| Crystal | Symmetry | System | Theory | Remark | Result |
|---|---|---|---|---|---|
| Y₁₁Ir₅O₂₈ | P1, triclinic | - | r²SCAN | - | net magnetization 0.05 μB per atom |
| Ag₉BS₆ | P1, triclinic | hole carriers | HSE06+SOC | - | 300 K Seebeck coefficient when doped to 1e+18 carriers per cubic centimeter 596 μV K⁻¹; 300 K Seebeck coefficient when doped to 1e+19 carriers per cubic centimeter 400 μV K⁻¹; 300 K Seebeck coefficient when doped to 1e+20 carriers per cubic centimeter 218 μV K⁻¹; 300 K Seebeck coefficient when doped to 1e+21 carriers per cubic centimeter 89 μV K⁻¹ |
| Al2BP2As | P3m1 | (11-20) surface, 9.2 Å film | PBEsol+D3(BJ) | doubtful: it includes the strain energy of another functional's geometry | γ_surf 1.18 J m⁻² |
| LaScO₃(100) (Pnma)/Si(110) (Fd-3m) interface | - | - | r2SCAN+rVV10 | - | work of separation (WoS) 1.84 J m⁻²; minimum distance across the interface d_min 1.73 Å; interface dipole Δ -1.87 eV |